Simulation summary

ordered Ge0.25Si0.75 [#115] by r²SCAN => αa (300 K) 3.6 ×10⁻⁶ K⁻¹, αb (300 K) 3.6 ×10⁻⁶ K⁻¹, lattice thermal expansion coefficient (1/c)(dc/dT) at 300 K 3.7 ×10⁻⁶ K⁻¹
hexagonal Ni3N by r²SCAN => αa (300 K) 9.2 ×10⁻⁶ K⁻¹, αb (300 K) 9.2 ×10⁻⁶ K⁻¹, lattice thermal expansion coefficient (1/c)(dc/dT) at 300 K 10.8 ×10⁻⁶ K⁻¹ [lab value: Ni3N (hexagonal, P6322): linear thermal expansion coefficient 13 10⁻⁶/K]